First-principles data

Compound & Method & Remark & Film k-value (static, out-of-plane) \\
\hline
rhombohedral AlF3 (11-20) on top of monolayer WSe2 & r2SCAN+rVV10 & this method missed its lab check & 4.78 \\